| Compound | Symmetry | Case | Method | Mean transverse strain [%] |
|---|---|---|---|---|
| TiNbO4 | I-4m2 | -2% uniaxial strain along [001] | DFT-PBEsol | 0.482 |
| SrGe2P2 | R-3m | +0.75% uniaxial strain along [0001] | r²SCAN+rVV10 | -0.134 |